formula & space group & theory & remark & result \\
\hline
TiNb$_{2}$CN$_{2}$ & I4mm & PET-OMat-S (machine-learned potential) & - & unit cell volume (Z = 2) 129.6 Å³ \\
HfRuIrTl & F$\bar{4}$3m & r2SCAN & - & conventional cell volume 272.7 Å³; number of atoms in the cell 16 \\
LaCuNb2O7Cl & P4/mmm & PET-OMat-S (machine-learned potential) & - & cell volume V 182.0 Å³; number of formula units Z 1 \\
Y$_{3}$PbB & Pm$\bar{3}$m & r2SCAN & - & cell volume (Z = 1) 128.2 Å³; volume per atom 25.64 Å³ \\
Cu$_{2}$SnGeP$_{4}$ & I$\bar{4}$ & r2SCAN & - & cell volume V 316.5 Å³; number of formula units Z 2 \\
La$_{2}$Pd$_{3}$Zn$_{6}$ & P$\bar{6}$2m & PBEsol & - & unit cell volume (11 atoms) 203.9 Å³ \\
BaRh$_{2}$Zn$_{2}$ & I4/mmm & r2SCAN & - & unit-cell volume (Z = 2) 203.8 Å³ \\
K$_{2}$UZrS$_{4}$ & P2/m & r2SCAN & - & cell volume (8 atoms) 196.4 Å³; volume per atom 24.55 Å³ \\
Mg$_{2}$Rh$_{6}$C & Fm$\bar{3}$m & PBEsol & - & unit-cell volume 479.0 Å³; number of atoms in the cell 36 \\
Ta$_{2}$NbTe$_{4}$ & Pm & PET-MAD-S 1.6 (machine-learned potential) & - & volume of the unit cell 365.5 Å³; number of atoms in the cell 14 \\
SnO2 & P6222 & PBE & - & cell volume V 208.3 Å³; number of atoms in the cell 9; volume per atom 23.14 Å³ \\
Rb$_{2}$NaLiBr$_{4}$ & P4mm & HSE06 & - & volume of the conventional unit cell 277.7 Å³; number of formula units Z 1 \\
La4LuSc3O12 & P-1 & HSE06 & - & conventional cell volume 272.3 Å³; number of atoms in the cell 20 \\
TaSbO$_{5}$ & P4/n & r2SCAN & - & cell volume 187.3 Å³; number of formula units Z 2 \\
NaHg$_{2}$SI & P4/mmm & r2SCAN & - & unit-cell volume (5 atoms) 153.3 Å³ \\
W$_{3}$Cr & Fm$\bar{3}$m & SevenNet-l3i5 (machine-learned potential) & - & cell volume V 239.9 Å³; number of formula units Z 4 \\
Ta$_{5}$Nb$_{5}$N$_{12}$ & P321 & MACE-MPA-0 (machine-learned potential) & - & volume of the conventional unit cell 248.2 Å³; number of formula units Z 1 \\
ordered Zr$_{0.5}$Ti$_{0.5}$O$_{2}$ & Pc & PBE & - & unit cell volume (12 atoms) 134.2 Å³ \\
KInGe2O6 & C2/c & HSE06 & - & cell volume (40 atoms) 540.1 Å³ \\
Pb$_{4}$SnSe$_{3}$TeS & Pm & PBEsol & - & unit cell volume 571.5 Å³; number of formula units Z 2 \\
Os3IrB4 & P-6m2 & r2SCAN & - & conventional cell volume 83.20 Å³; number of formula units Z 1 \\
HoNiZnSi$_{2}$ & P4/nmm & r2SCAN & - & unit-cell volume 155.4 Å³; number of atoms in the cell 10; volume per atom 15.54 Å³ \\
RuAl$_{3}$Si$_{2}$ & I4cm & r2SCAN & - & unit cell volume 371.5 Å³; number of atoms in the cell 24; volume per atom 15.48 Å³ \\
PbGe2Si5 & Pmm2 & SCAN+rVV10 & - & unit-cell volume 179.3 Å³; number of atoms in the cell 8 \\
SrAs & Immm & r2SCAN+rVV10 & - & unit cell volume 258.4 Å³; number of formula units Z 4 \\
Ta3Co & Cmcm & PBEsol & - & unit cell volume 252.1 Å³; number of formula units Z 4; volume per atom 15.75 Å³ \\
Pd$_{2}$Ni$_{4}$ZnCd$_{5}$ & I4/mmm & HSE06 & - & volume of the unit cell 362.7 Å³; number of formula units Z 2 \\
CoFe$_{7}$ & Fm$\bar{3}$m & PET-OMat-S (machine-learned potential) & - & cell volume 339.4 Å³; number of atoms in the cell 32 \\
MnPtS$_{2}$ & P$\bar{3}$m1 & PBE & not the ground state & unit cell volume 63.78 Å³; number of formula units Z 1; volume per atom 15.94 Å³ \\
FeIr$_{2}$ & P$\bar{3}$m1 & r2SCAN & - & unit cell volume (3 atoms) 40.89 Å³; volume per atom 13.63 Å³ \\
GaNb$_{3}$N$_{6}$ & P2$_{1}$/m & r2SCAN & - & unit cell volume (Z = 2) 215.2 Å³; volume per atom 10.76 Å³ \\
K$_{2}$TlInCl$_{6}$ & R3 & r2SCAN+rVV10 & - & conventional cell volume (hexagonal axes) 928.8 Å³; number of atoms in the cell 30 \\